Computed values

Q: What does r²SCAN give for NiCs₂P₂O₇ (Cc) (remark: another spin order may be lower)?
A: The total spin moment per formula unit is 1.99 μB.

Task: estimate the GGA-PBEsol result for L12 Pd3Fe (Pm-3m).
Answer: magnetic moment 4.30 μB/formula unit

Task: estimate the HSE result for intermetallic Mn₂Ag₅Ga (Pbam) (remark: not the ground state).
Answer: magnetic moment per formula unit 9.05 μB

Q: What does GGA-PBE give for MnPtNi2 (Pmm2) (remark: another spin order may be lower)?
A: The total magnetization per formula unit is 5.4 μ_B.

Task: estimate the GGA-PBE result for PbFe2O4 (Ama2) (remark: not the ground state).
Answer: net moment per formula unit 9.99 μB

Task: estimate the AM05 result for strontium chromium molybdenum oxide (Sr₄CrMoO₈) (Cmmm) (remark: another spin order may be lower).
Answer: total magnetic moment per formula unit 2.00 μB

Task: estimate the r²SCAN result for intermetallic Fe₃Co₂Ni₂ (R3m) (remark: another spin order may be lower).
Answer: total spin moment 13.43 μB/formula unit

Q: What does r²SCAN give for platinum gallium germanide (Pt₄Ga₃Ge₄) (R3m)?
A: The net moment per formula unit is 0.00 μB.

Task: estimate the LDA result for zinc rhodium cobalt carbide (ZnRhCo₂C) (P4/mmm) (remark: another spin order may be lower).
Answer: total magnetic moment 0.90 μB/formula unit

Task: estimate the r2SCANh result for CeSr₂₃PoTe₇O₄₈ (P1).
Answer: magnetic moment 0.00 μB/formula unit

Q: What does r2SCAN+rVV10 give for intermetallic LiYbBi (Pnma)?
A: The total magnetic moment is 0.00 μB per formula unit.

Q: What does r²SCAN give for hafnium titanium iron antimonide (HfTi₃Fe₄Sb₄) (Pm)?
A: The total magnetic moment per formula unit is 0.09 μB.